Computed values

formula & symmetry & functional & shear modulus [GPa] & Young's modulus [GPa] & Poisson ratio & density [g/cm³] & hydrostatic bulk modulus [GPa] & universal anisotropy index \\
\hline
Mn12N5 & P-31m & r²SCAN & 78.9 & 186 & 0.18 & 6.20 & 96.1 & 0.01 \\